Calculated properties

compound & symmetry & theory & result \\
\hline
Ba2CoAuN & P4/mmm & GGA-PBEsol & unit-cell volume (5 atoms) 112.2 Å³ \\
Al1 C2 Zr1 & P4/mmm, No. 123 & BEEF-vdW & unit-cell volume (4 atoms) 47.14 Å³ \\